r²SCAN predicts that monoclinic Sc₂V₄Si₃C₃ (space group C2/c) has a plasma frequency of 2.38 eV, an rms electron group velocity at E_F of 2.01 ×10⁵ m/s, an electrical resistivity times electron MFP of 19.1 ×10⁻¹⁶ Ω m², a minimum plasma energy ħω_p of 1.86 eV, a maximum Drude plasma frequency of 2.63 eV and a ρ_0λ along the best axis of 16.1 ×10⁻¹⁶ Ω m².
r2SCAN+rVV10 predicts that monoclinic ScHfTe₄ (space group P2/m) has a plasma frequency of 3.29 eV, an rms electron group velocity at E_F of 6.08 ×10⁵ m/s, an electrical resistivity times electron MFP of 29.3 ×10⁻¹⁶ Ω m², a minimum plasma energy ħω_p of 2.58 eV, a maximum Drude plasma frequency of 3.59 eV and a ρ_0λ along the best axis of 24.8 ×10⁻¹⁶ Ω m².
r²SCAN gives trigonal La₃Zn₂Sn (space group P3̄m1) a plasma frequency of 2.56 eV, an rms electron group velocity at E_F of 2.81 ×10⁵ m/s, an electrical resistivity times electron MFP of 24.8 ×10⁻¹⁶ Ω m², a minimum plasma energy ħω_p of 2.24 eV, a maximum Drude plasma frequency of 2.71 eV and a ρ_0λ along the best axis of 22.1 ×10⁻¹⁶ Ω m².
r²SCAN predicts that orthorhombic Ca₂AgAu (space group Amm2) has a plasma frequency of 4.74 eV, an rms electron group velocity at E_F of 5.81 ×10⁵ m/s, an electrical resistivity times electron MFP of 14.5 ×10⁻¹⁶ Ω m², a minimum plasma energy ħω_p of 4.05 eV, a maximum Drude plasma frequency of 5.60 eV and a ρ_0λ along the best axis of 11.1 ×10⁻¹⁶ Ω m².
r²SCAN gives orthorhombic YNiB₄ (space group Cmmm) a plasma frequency of 3.49 eV, an rms electron group velocity at E_F of 3.59 ×10⁵ m/s, an electrical resistivity times electron MFP of 16.4 ×10⁻¹⁶ Ω m², a minimum plasma energy ħω_p of 2.98 eV, a maximum Drude plasma frequency of 4.10 eV and a ρ_0λ along the best axis of 12.2 ×10⁻¹⁶ Ω m².
r²SCAN gives Ca2Rh2O7 (space group Fd-3m) a plasma frequency of 1.50 eV, an rms electron group velocity at E_F of 1.45 ×10⁵ m/s, an electrical resistivity times electron MFP of 35.1 ×10⁻¹⁶ Ω m² and a spin polarisation of the current of -100 %.
r²SCAN predicts that orthorhombic NbCo₂B₄ (space group Immm) has a plasma frequency of 4.29 eV, an rms electron group velocity at E_F of 5.03 ×10⁵ m/s, an electrical resistivity times electron MFP of 13.9 ×10⁻¹⁶ Ω m², a minimum plasma energy ħω_p of 3.57 eV, a maximum Drude plasma frequency of 4.79 eV and a ρ_0λ along the best axis of 11.0 ×10⁻¹⁶ Ω m².
r2SCAN+rVV10 predicts that trigonal NiMn₂Te₆ (space group P3̄1m) has a plasma frequency of 3.54 eV, an rms electron group velocity at E_F of 5.51 ×10⁵ m/s, an electrical resistivity times electron MFP of 23.1 ×10⁻¹⁶ Ω m², a minimum plasma energy ħω_p of 3.42 eV, a maximum Drude plasma frequency of 3.78 eV and a ρ_0λ along the best axis of 20.4 ×10⁻¹⁶ Ω m².
r²SCAN gives rhombohedral Y₄Ru₂Pt (space group R3̄m) a plasma frequency of 3.32 eV, an rms electron group velocity at E_F of 4.60 ×10⁵ m/s, an electrical resistivity times electron MFP of 21.4 ×10⁻¹⁶ Ω m², a minimum plasma energy ħω_p of 2.98 eV, a maximum Drude plasma frequency of 3.48 eV and a ρ_0λ along the best axis of 19.6 ×10⁻¹⁶ Ω m².
r²SCAN predicts that trigonal Sr₂Pd₃CuSi₂ (space group P3m1) has a plasma frequency of 5.81 eV, an rms electron group velocity at E_F of 7.94 ×10⁵ m/s, an electrical resistivity times electron MFP of 12.7 ×10⁻¹⁶ Ω m², a minimum plasma energy ħω_p of 1.38 eV, a maximum Drude plasma frequency of 7.05 eV and a ρ_0λ along the best axis of 8.72 ×10⁻¹⁶ Ω m².
r²SCAN gives hexagonal Ca₅Si₇ (space group P6̄2m) a plasma frequency of 2.54 eV, an rms electron group velocity at E_F of 4.80 ×10⁵ m/s, an electrical resistivity times electron MFP of 37.6 ×10⁻¹⁶ Ω m², a minimum plasma energy ħω_p of 1.22 eV, a maximum Drude plasma frequency of 4.04 eV and a ρ_0λ along the best axis of 15.3 ×10⁻¹⁶ Ω m².
r²SCAN gives hexagonal LaIrGa (space group P6̄2m) a plasma frequency of 2.86 eV, an rms electron group velocity at E_F of 2.68 ×10⁵ m/s, an electrical resistivity times electron MFP of 19.0 ×10⁻¹⁶ Ω m², a minimum plasma energy ħω_p of 2.74 eV, a maximum Drude plasma frequency of 3.07 eV and a ρ_0λ along the best axis of 15.3 ×10⁻¹⁶ Ω m².
r²SCAN predicts that Na2Au2Zn (space group Immm) has a plasma frequency of 6.41 eV, an rms electron group velocity at E_F of 11.2 ×10⁵ m/s, an electrical resistivity times electron MFP of 13.7 ×10⁻¹⁶ Ω m², a minimum plasma energy ħω_p of 4.68 eV, a maximum Drude plasma frequency of 7.45 eV and a ρ_0λ along the best axis of 10.6 ×10⁻¹⁶ Ω m².
r²SCAN gives rhombohedral UHfN₂ (space group R3̄m) a plasma frequency of 4.24 eV, an rms electron group velocity at E_F of 5.31 ×10⁵ m/s, an electrical resistivity times electron MFP of 15.7 ×10⁻¹⁶ Ω m², a minimum plasma energy ħω_p of 4.03 eV, a maximum Drude plasma frequency of 4.62 eV and a ρ_0λ along the best axis of 13.5 ×10⁻¹⁶ Ω m².
r²SCAN predicts that La2PtAl6Ge4 (space group R-3m) has a plasma frequency of 3.51 eV, an rms electron group velocity at E_F of 6.64 ×10⁵ m/s, an electrical resistivity times electron MFP of 27.7 ×10⁻¹⁶ Ω m², a minimum plasma energy ħω_p of 1.96 eV, a maximum Drude plasma frequency of 4.07 eV and a ρ_0λ along the best axis of 21.0 ×10⁻¹⁶ Ω m².
r²SCAN predicts that orthorhombic Ta₆Nb₅Au (space group Immm) has a plasma frequency of 3.95 eV, an rms electron group velocity at E_F of 3.28 ×10⁵ m/s, an electrical resistivity times electron MFP of 11.3 ×10⁻¹⁶ Ω m², a minimum plasma energy ħω_p of 3.64 eV, a maximum Drude plasma frequency of 4.13 eV and a ρ_0λ along the best axis of 10.5 ×10⁻¹⁶ Ω m².